formula, theory, remark, ⟨Z*⟩ of Ge [e], ⟨Z*⟩ of S [e], ⟨Z*⟩ of Te [e]
"Ge–Te–S glass (40 at.% Ge, 37 at.% Te and 23 at.% S)", r2SCAN+rVV10, a learned potential made the glass, 2.28, -2.19, -1.12